DFT results

Calculations on trigonal BiCdBaH in #156 with DFT-PBEsol yield an elastic Debye temperature θ_D of 200.7 K.
Calculations on cubic AgCu₇ in #225 (on the lattice of Pd7Ag) with DFT (LDA) (remark: doubtful) yield an elastic Debye temperature θ_D of 253.8 K.
Calculations on triclinic CuNaI₆ in #2 (on the lattice of NaAuI6) with DFT (r2SCAN) yield an elastic Debye temperature θ_D of 85.07 K.
With DFT-PBEsol, we obtain for monoclinic TaLaMg₂O₆ in #14 an elastic Debye temperature θ_D of 485.2 K.
Calculations on HgGa4P4S in R3m with DFT-PBEsol yield an elastic Debye temperature θ_D of 355.0 K.
Calculations on monoclinic CuNb₄ in #12 with DFT-PBEsol yield an elastic Debye temperature θ_D of 308.9 K.
With MACE-MPA-0 (machine-learned potential), we obtain for tetragonal PbSnZnBeAs₄ in #82 an elastic Debye temperature θ_D of 236.3 K.
Calculations on cubic TaAlCaSrO₆ in #216 with DFT-PBEsol yield an elastic Debye temperature θ_D of 616.9 K.
With PET-MAD-S 1.6 (machine-learned potential), we obtain for monoclinic In₄NP₂As in #8 an elastic Debye temperature θ_D of 286.4 K.
With DFT-PBEsol, we obtain for rhombohedral Pb₃CdSe₃Te in #160 an elastic Debye temperature θ_D of 123.6 K.
With PET-OMat-S (machine-learned potential), we obtain for tetragonal ordered ZnTe₀.₂₅S₀.₂₅Se₀.₅ in #82 (1 + 1 superlattice) an elastic Debye temperature θ_D of 266.6 K.
With PET-OMAD-S (machine-learned potential), we obtain for monoclinic AlNi in #12 an elastic Debye temperature θ_D of 500.5 K.
With DFT (LDA), we obtain for monoclinic ordered InSe₀.₅S₀.₅ in #10 (remark: doubtful: it relaxed to a cell whose proportions differ from the given one's by over 8%) an elastic Debye temperature θ_D of 220.3 K.
Calculations on tetragonal ZnSc₂ in #139 with DFT-PBEsol yield an elastic Debye temperature θ_D of 379.7 K.
Calculations on Ti6AlSn in P-6m2 (1 + 1 superlattice) with PET-MAD-S 1.6 (machine-learned potential) yield an elastic Debye temperature θ_D of 360.3 K.
Calculations on tetragonal AgCrTi₂ in #123 with DFT-PBEsol yield an elastic Debye temperature θ_D of 298.8 K.
Calculations on orthorhombic Al₃Cu₂NiZrSc₂ in #38 with DFT-PBEsol yield an elastic Debye temperature θ_D of 436.7 K.
With PBEsol+D3(BJ)-ATM, we obtain for monoclinic ScYK₂Te₄ in #10 an elastic Debye temperature θ_D of 223.0 K.
Calculations on Cu3Au-type Pt₃Cr with DFT (r2SCAN) yield an elastic Debye temperature θ_D of 310.5 K.
Calculations on tetragonal GaSr₂Ba in #99 with DFT-PBEsol yield an elastic Debye temperature θ_D of 165.2 K.
Calculations on orthorhombic Mg₃Ti₅ in #65 with DFT-PBEsol yield an elastic Debye temperature θ_D of 393.0 K.
Calculations on tetragonal GaAuZr₂ in #123 with DFT-PBEsol yield an elastic Debye temperature θ_D of 279.1 K.
Calculations on Mg2NaAlTe4 in I-42m with DFT-PBEsol yield an elastic Debye temperature θ_D of 158.6 K.
With DFT-PBEsol, we obtain for orthorhombic Al₄FeLa in #51 an elastic Debye temperature θ_D of 449.9 K.